Formula  Symmetry  measured  Method  Result
double perovskite Cs₂NaInBr₆  -  -  G0W0 with the Bethe-Salpeter equation (from r2SCAN)  calculated optical gap E_opt from G_0W_0 plus the Bethe-Salpeter equation 3.81 eV; lowest zero-momentum exciton energy E_X (G0W0/BSE) 3.81 eV; calculated exciton binding energy included in the optical gap 0.68 eV
CsCl-type yttrium monoantimonide  -  YSb (Fm-3m): density = 5.97 g/cm³ (298 K), cohesive energy = 911 kJ/mol, or 4.72 eV per atom (heats of formation)  r2SCAN+rVV10  mass density 6.45 g/cm3; energy above the convex hull of competing phases 438 meV per atom; E_coh 4.54 eV per atom; N(E_F) 0.52 per eV per atom
sodium aurate (NaAuO₂)  Pmna  -  DFT-HSE06  calculated band-gap energy 2.6 eV
CsSrBi  P4/nmm  -  r2SCAN+rVV10  mass density 4.84 g/cm3; energy above the convex hull of competing phases -58 meV per atom; E_coh 2.66 eV per atom